Calculated properties

Q: What does r2SCAN meta-GGA give for W4Ru [I4/m]?
A: The mass density is 17.89 g/cc, the average nearest-neighbor distance is 2.694 Å, the unit cell dimension a is 7.040 Å, the c-axis lattice parameter is 3.132 Å and the avg. NN distance at the Ru site (14 neighbors) is 2.907 Å.

Task: estimate the r2SCAN meta-GGA result for LaYO3 [Ibca].
Answer: cell volume per atom 17 A^3/atom

Q: What does r2SCAN meta-GGA give for Ca3Pd3Cu2 [Cmcm]?
A: The Ca 3d partial density of states at the Fermi level per eV per Ca atom is 0.28, the Pd 4d partial density of states at the Fermi level per eV per Pd atom is 0.13 and the Cu 3d partial density of states at the Fermi level per eV per Cu atom is 0.083.

Q: What does r2SCAN meta-GGA give for zinc sitting on gallium or indium sites where the In0.25Ga0.75N layer meets the underlying GaN(0001) (2.85×10¹⁴ cm⁻²)?
A: The energy at the In site in bulk In0.25Ga0.75N relative to the main interface site is 0.06 eV and the energy at the Ga site in bulk In0.25Ga0.75N relative to the main interface site is -0.05 eV.

Task: estimate the r2SCAN+rVV10 result for C7H5NSSe [P21/c].
Answer: VB1–VB2 splitting 0.00 eV

Task: estimate the r2SCAN with HSE06 band edges result for fluorine incorporated on the oxygen sublattice in Sr2MgTeO6 [C2/m] (8j, frac. coords. 0.02 0.26 0.28) (remark: further charges may be stable).
Answer: emission FWHM at 300 K for hole capture in charge state -1 0.76 eV

Q: What does HSE06 hybrid DFT give for Ta5W2 [R-3m]?
A: The electronic DOS in a window of about ±0.4 eV centered on the Fermi energy is 0.735 states/eV per atom.

Task: estimate the r2SCAN meta-GGA result for La4MgCo [F-43m].
Answer: Im ε_inter at ħω = 0.5 eV 112, Im ε_inter at ħω = 0.75 eV 72, Im ε_inter at ħω = 1 eV 59, Im ε_inter at ħω = 1.25 eV 46, Im ε_inter at ħω = 1.5 eV 34 and Im ε_inter at ħω = 2 eV 24

As measured, CaAl2 (Fd-3m) has a density of 2.405 g/cm³ (X-ray density).
Task: estimate the r2SCAN meta-GGA result for CaAl2 [R-3m].
Answer: mass density 2.095 g/cc, average nearest-neighbor distance 2.888 Å, unit cell dimension a 3.594 Å, c-axis lattice parameter 19.98 Å and avg. NN distance at the Al site (7 neighbors) 3.057 Å

Task: estimate the r2SCAN meta-GGA result for LiSiC [P-3m1].
Answer: magnetization M 0.0 μB per atom

Task: estimate the DFT (PBEsol) result for the (010) face of RaAg2SnS4 [I222] (3.6 Å thick film).
Answer: surface energy γ 0.3 J m-2

Q: What does HSE06 hybrid DFT give for CuGa2AsS2 [I-4m2]?
A: The calculated energy band gap is 1.1 eV.

Task: estimate the r2SCAN+rVV10 result for BaAu2GeTe2S2 [C2].
Answer: effective mass of electrons 0.67 mₑ

Q: What does r2SCAN meta-GGA give for Hf4CoZn3 [P4/mmm]?
A: The g(E_F) is 0.67 per eV per atom.

As measured, CoSe2 (Pa-3) has a density of 7.1618 g/cm³ (300 K).
Task: estimate the r2SCAN+rVV10 result for CoSe2 [R-3m].
Answer: mass density 6.28 g/cc, cohesion energy 3.73 eV per atom and density of states at the Fermi level 0.508 per eV per atom

Q: What does r2SCAN+rVV10 give for monoclinic ZrO2(110) on top of cubic Ir(100) (remark: an idealized interface; this method failed its lab check)?
A: The inverse interface capacitance 1/C_i (ions relaxed) is 0.2 m²/F and the relaxed-ion equivalent oxide thickness change ΔEOT is 0.1 Å.